Within PET-MAD-S 1.6 (machine-learned potential), AlGa3P4 [P-43m, cubic] is found to have a unit-cell volume (8 atoms) of 162.5 Å³.